Calculated properties

Hf$_3$MgP$_4$ (Pm$\bar{3}$m, cubic) by HSE06 => lowest optical phonon frequency at Γ (imaginary shown as negative) 75.33 cm-1
GaZn$_3$Ir$_2$Ba$_2$ (Cm, monoclinic) by r2SCAN => barium 5d density of states at the Fermi energy per eV per barium atom 0.63, iridium 5d density of states at the Fermi energy per eV per iridium atom 0.61, zinc 3d density of states at the Fermi energy per eV per zinc atom 0.016, gallium 4s density of states at the Fermi energy per eV per gallium atom 0.066, gallium 4p density of states at the Fermi energy per eV per gallium atom 0.64
Nb$_2$FePb$_3$O$_9$ (P$\bar{3}$m1, trigonal), on the lattice of Ba3FeNb2O9 by MS0 => mean density of states in a window of roughly ±0.4 eV centred on E$_F$ 0.118 states/eV per atom, spin polarization P close to the Fermi level -80.71 %, largest atomic spin magnetic moment 3.750 μ_B
(C$_6$H$_{18}$N$_2$)Cl$_2$ (P$\bar{1}$, triclinic) by r2SCAN+rVV10 => E above hull 118 meV per atom, atomisation energy per atom 3.89 eV per atom, density ρ 1.33 g/cc
B$_2$SbAs (Cm, monoclinic), +3% uniaxial strain along [100], other dimensions held by PBEsol (remark: doubtful: two programs disagree under PBEsol) => strain energy 11.18 meV per atom
CuNiBaSi (P6$_3$mc, hexagonal) by PBEsol => heat of formation -0.37 eV per atom
thortveitite-type dicalcium diarsenate (C2/m, monoclinic), free holes by HSE06+SOC => Seebeck coefficient α for a doping density of 1e+18/cm³ at 300 K 716 μV/K, Seebeck coefficient α for a doping density of 1e+19/cm³ at 300 K 518 μV/K, Seebeck coefficient α for a doping density of 1e+20/cm³ at 300 K 322 μV/K, Seebeck coefficient α for a doping density of 1e+21/cm³ at 300 K 143 μV/K
Ga$_2$MgLiBr$_5$ (Cmc2$_1$, orthorhombic) by r2SCAN+rVV10 shifted to the HSE06 gap => static refractive index n(0) 2.11, optical permittivity ε$_{opt}$ 4.44, refractive index at 589 nm 2.21, static electronic birefringence 0.048, birefringence at 589 nm 0.061, Abbe number V$_d$ 14